We ran r²SCAN on Y2Mg2Ru [I4/mmm] and found that its plasma frequency is 4.5 eV, its RMS Fermi speed is 0.64 ×10⁶ m/s, its Allen–Dynes logarithmically averaged phonon energy is 16 meV, its root-mean-square phonon energy ħω_2 weighted by electron–phonon coupling is 19 meV, its λ⟨ω²⟩ is 81 meV² and its λ-weighted median phonon energy is 17 meV.
We ran r²SCAN on AgBi6O4(PO4)4 [P-1] and found that its shear modulus μ is 36.1 GPa, its Young modulus is 92.0 GPa, its Poisson's ratio is 0.28, its crystallographic density D_x is 7.13 g cm⁻³, its bulk modulus −V(∂P/∂V) is 66.5 GPa and its universal elastic anisotropy (A_U) is 1.2.
We ran r²SCAN+rVV10 on Sn2WO5 [P2_1/c] (at 600 K) and found that its lattice thermal conductivity along the a axis is 0.96 W/mK, its κ_ph ∥ b is 0.50 W/mK and its c-axis phonon thermal conductivity k_ph is 1.2 W/mK.
When ZrSnS4 [C2/m] is calculated with r²SCAN+rVV10 and r²SCAN, the Fröhlich coupling constant α for electrons is 1.34, the electron polaron stabilization energy is 43 meV, the electron polaron mass is 0.59 m0, the hole–LO-phonon Fröhlich coupling α_h is 2.24, the binding energy of the hole polaron is 79 meV and the average longitudinal optical (LO) phonon energy is 32 meV.